DFT results

CuCd2ScTe4 (space group Ama2) by r2SCAN meta-GGA → cell volume V 1050 Å³, number of atoms in the cell 32, volume per atom 32.82 Å³
In4BP3Sb2 (space group R3m) by PET-OMat-S (machine-learned potential) → cell volume V (hexagonal axes, 30 atoms) 811.5 Å³
SnGeHfSiO8 (space group Imm2) by r2SCAN meta-GGA → cell volume V (Z = 2) 249.7 Å³
C2H6Cl5TaTe (space group Cmc21) by MACE-MPA-0+D3(BJ) (machine-learned potential) → cell volume V 1084 Å³, number of formula units Z 4
Cs2Mn3S4 (space group C222) by r2SCAN+rVV10 → cell volume V 460.6 Å³, number of formula units Z 2
Ca2AuC (space group Cmcm) by PET-MAD-S 1.6 (machine-learned potential) → cell volume V (Z = 4) 333.9 Å³
In12Ga11Sn2P23 (space group Pmm2) by r2SCANh → cell volume V (Z = 1) 1121 Å³
VMoPtNi (space group Pmmm) by DFT (PBEsol) → cell volume V (4 atoms) 52.94 Å³
PtCu4 (space group I4/m) by PET-OMAD-S (machine-learned potential) → cell volume V 121.6 Å³, number of formula units Z 2
LaPdIn5 (space group P4/mmm) by r2SCAN meta-GGA → cell volume V (Z = 1) 173.0 Å³
Ti4CN3 (space group Pmmm) by r2SCAN meta-GGA → cell volume V (16 atoms) 154.1 Å³
Ge7C3 (space group Imm2) by DFT (PBEsol) → cell volume V 315.0 Å³, number of atoms in the cell 20, volume per atom 15.75 Å³
NbMoS3Se (space group P3m1) by PBE+D3(BJ) → cell volume V 111.3 Å³, number of formula units Z 1, volume per atom 18.55 Å³
Zn2SSe (space group Pmc21) by SevenNet-l3i5+D3(BJ) (machine-learned potential) → cell volume V 169.1 Å³, number of formula units Z 2
CaHfO3 (space group R-3c) by r2SCAN meta-GGA → cell volume V (hexagonal axes, Z = 6) 387.6 Å³
Ge3SiC2 (space group P3m1) by GFN1-xTB (tight binding) → cell volume V 99.33 Å³, number of formula units Z 1